| crystal | space group | method | result |
|---|---|---|---|
| Pb4SnSe5 | Immm | r2SCAN | cell volume 581.3 Å³; number of atoms in the cell 20 |
| trigonal calcium tantalum oxide (CaTa2O6) | P-3, no. 147 | r2SCAN | conventional cell volume 119.6 Å³; number of formula units Z 1; volume per atom 13.29 Å³ |
| tetragonal barium strontium bismuth sulfide (BaSr3Bi2S) | I4mm, no. 107 | r2SCAN | unit cell volume (14 atoms) 548.7 Å³ |
| monoclinic Bi3AsS6 | P2_1/m, no. 11 | r²SCAN+rVV10 | conventional cell volume (20 atoms) 514.2 Å³ |
| monoclinic Ge2Te5 | C2/m, no. 12 | PBEsol | volume of the unit cell 418.9 Å³; number of atoms in the cell 14; volume per atom 29.92 Å³ |
| cubic Ti8CN7 | Fm-3m, no. 225 | PBEsol | unit cell volume 599.0 Å³; number of atoms in the cell 64 |
| orthorhombic zinc telluride (ZnTe5) | Pmna, no. 53 | PBEsol | cell volume 331.1 Å³; number of atoms in the cell 12 |
| tetragonal FePd2Cu intermetallic | P4/mmm, no. 123 | PBEsol | cell volume V 52.46 Å³; number of atoms in the cell 4 |
| α-Ga4GeO8 | C2/m, no. 12 | PBEsol | volume of the conventional unit cell (26 atoms) 284.7 Å³ |
| monoclinic hafnium chloride (HfCl3) | C2/m, no. 12 | rev-vdW-DF2 | unit cell volume (16 atoms) 378.8 Å³; volume per atom 23.67 Å³ |
| Cs2Rh3Pb5 | R-3m | PBE | volume of the unit cell (hexagonal axes, Z = 3) 1202 Å³ |
| HfSn2GeO8 | Pmmm | r2SCAN | conventional cell volume (Z = 1) 139.0 Å³; volume per atom 11.59 Å³ |